DFT results

- Co3BO7P in Cm: r2SCAN+U convex hull distance ΔE_hull 5 meV atom⁻¹, volumetric mass density 4.14 g/cm^3
- MgFe2Cr3O8 in Cm: r2SCAN+U single-crystal elastic constant C44 57.1 GPa, single-crystal elastic constant C55 66.1 GPa, single-crystal elastic constant C66 73.1 GPa, single-crystal elastic constant C15 -15.7 GPa, single-crystal elastic constant C25 21.2 GPa, single-crystal elastic constant C35 3.9 GPa
- NaCl(100) (Fm-3m)/SrMoO4(001) (I4_1/a) heterointerface: r2SCAN+rVV10 with HSE06 band edges valence band discontinuity ΔE_v (positive if higher in NaCl) 0.206 eV, conduction band discontinuity ΔE_c (positive if higher in NaCl) 1.71 eV
- Hf2CuLiN2Se2 in P2/m, (10-1) face, slab: large: the study of adsorption in HSE06+D4 (starting from r2SCAN's structures) CO adsorption energy (HSE06+D4) -0.60 eV